Calculated properties

Formula & Space group & Functional & Remark & Result \\
\hline
Te (tellurium) & P3$_1$21 & r2SCAN meta-GGA & - & unit cell volume (3 atoms) 108.6 Å³; volume per atom 36.19 Å³ \\
Li$_2$IrZn & F-43m & DFT (PBEsol) & - & unit cell volume (16 atoms) 208.9 Å³ \\
TaNb$_7$AlGaGe$_2$ & P1 & vdW-DF2 & - & unit cell volume 218.1 Å³; number of formula units Z 1; volume per atom 18.18 Å³ \\
Ta$_3$Au$_2$ & I4/mmm & r2SCAN meta-GGA & - & unit cell volume (Z = 2) 176.0 Å³ \\
Ti$_3$Mo$_2$Al & P4/mmm & PET-OMat-S (machine-learned potential) & - & unit cell volume (6 atoms) 96.76 Å³ \\
Ru$_2$W$_3$C$_2$N$_3$ & P-6m2 & HSE06 hybrid DFT & doubtful & unit cell volume (Z = 1) 100.4 Å³; volume per atom 10.04 Å³ \\
Sn$_4$SbAs$_2$ & I-42m & r2SCAN meta-GGA & - & unit cell volume 427.8 Å³; number of atoms in the cell 14 \\
NaSrBiF$_6$ & Imm2 & r2SCAN meta-GGA & - & unit cell volume (18 atoms) 270.9 Å³ \\
Sr$_3$CaS$_4$ & Cmmm & r2SCAN meta-GGA & - & unit cell volume 424.8 Å³; number of formula units Z 2 \\
YScCSe & P6$_3$mc & DFT (PBEsol) & - & unit cell volume 142.0 Å³; number of formula units Z 2 \\
CoAg$_3$Zn$_4$ & P4/mmm & r2SCAN meta-GGA & - & unit cell volume (Z = 1) 115.9 Å³; volume per atom 14.49 Å³ \\
GeSi$_5$ & I-4m2 & GFN1-xTB (tight binding) & - & unit cell volume (Z = 2) 268.2 Å³ \\
Eu2YCo & Pnma & PBE+U & - & unit cell volume 490.6 Å³; number of atoms in the cell 16; volume per atom 30.66 Å³ \\
MoSe$_2$F & R-3m & DFT (PBEsol) & - & unit cell volume (hexagonal axes, Z = 3) 218.9 Å³; volume per atom 18.24 Å³ \\
Pr$_{10}$Ge$_6$O$_{27}$ & P1 & r2SCAN meta-GGA & - & unit cell volume (Z = 1) 600.3 Å³ \\
PbS (lead sulfide) & P4/m & r2SCAN meta-GGA & - & unit cell volume (Z = 9) 526.9 Å³ \\
Sn$_2$Sb$_2$O$_5$ & P-3m1 & rev-vdW-DF2 & - & unit cell volume (9 atoms) 144.5 Å³ \\
rutile iron dioxide & - & r2SCAN meta-GGA & - & unit cell volume 59.70 Å³; number of formula units Z 2 \\
SrAg2S2 & P-3m1 & HSE06 hybrid DFT & - & unit cell volume (Z = 1) 112.2 Å³; volume per atom 22.44 Å³ \\
Cd$_2$HgTe$_3$ & P3m1 & DFT (PBEsol) & - & unit cell volume 206.5 Å³; number of formula units Z 1 \\
SrZrRh & P4/nmm & r2SCAN meta-GGA & - & unit cell volume (6 atoms) 162.1 Å³; volume per atom 27.01 Å³ \\
NaNdSe2 & R-3m & DFT (PBEsol) & - & unit cell volume (hexagonal axes, 12 atoms) 315.5 Å³; volume per atom 26.29 Å³ \\
Ta$_2$WMoS$_8$ & Pmm2 & DFT-LDA & - & unit cell volume 210.6 Å³; number of formula units Z 1 \\
Hf2V4CN5 & P3m1 & r2SCAN meta-GGA & - & unit cell volume 116.7 Å³; number of atoms in the cell 12 \\
D022 niobium trialuminide & - & DFT-LDA & - & unit cell volume (Z = 2) 122.9 Å³; volume per atom 15.36 Å³ \\
In$_2$Te & C2/m & PET-OMat-S (machine-learned potential) & doubtful & unit cell volume (Z = 4) 385.8 Å³ \\
Pd$_2$GeO$_6$ & C2/m & SevenNet-0+D3(BJ) (machine-learned potential) & - & unit cell volume 224.8 Å³; number of atoms in the cell 18; volume per atom 12.49 Å³ \\
PbPO$_2$Br & I4mm & DFT (PBEsol) & - & unit cell volume 170.2 Å³; number of atoms in the cell 10 \\
LuY$_2$Fe$_9$ & R-3m & r2SCAN meta-GGA & - & unit cell volume (hexagonal axes) 559.1 Å³; number of formula units Z 3 \\
LiAg$_5$Sb$_2$O$_8$ & P-4 & HSE06 hybrid DFT & - & unit cell volume 242.7 Å³; number of formula units Z 1; volume per atom 15.17 Å³ \\
Ba2RuCoO6 & Fm-3m & DFT (PBEsol) & - & unit cell volume 497.5 Å³; number of formula units Z 4 \\
ZnIn$_2$Te$_4$ (zinc indium telluride) & I-4 & DFT-LDA & - & unit cell volume 450.6 Å³; number of atoms in the cell 14 \\